Calculated properties

Calculations on Pt$_{5}$NiZn$_{4}$ (P4/mmm) with GGA-PBEsol yield an average volume per atom of 14 Å³ per atom.

With r²SCAN, we obtain for CaSc$_{2}$S$_{4}$ (Pnma) (T/K = 600) a median speed of heat-carrying phonons along the highest-κ direction of 2.3 km/s and a median lifetime of the phonons responsible for heat conduction along the easiest heat-flow direction of 1.3 ps.

Calculations on CoNi7Pt4 (P-1) with r²SCAN yield a DOS at the Fermi level of 0.90 per eV per atom.

With r2SCAN + SOC, we obtain for conduction electrons in SrAuScTe$_{3}$ (P2$_{1}$/m) (remark: The undoped crystal's own electrons and holes change the coefficient by 10 μV/K or more up to 10¹⁸ per cm³ at 300 K, up to 10¹⁹ at 600 K and up to 10¹⁹ at 900 K, and the second set's often at heavier doping and lower temperature too. Those values, of which some even have their sign reversed, hang on the gap, and on giving electrons and holes the same relaxation time. r2SCAN usually makes a gap too narrow. HSE06 gives these bands a gap of 0.57 eV) a thermoelectric power (TEP) at room temperature with doping of 1e+18 per cubic centimetre of -401 μV/K, a thermoelectric power (TEP) at room temperature with doping of 1e+19 per cubic centimetre of -226 μV/K, a thermoelectric power (TEP) at room temperature with doping of 1e+20 per cubic centimetre of -78 μV/K and a thermoelectric power (TEP) at room temperature with doping of 1e+21 per cubic centimetre of -19 μV/K.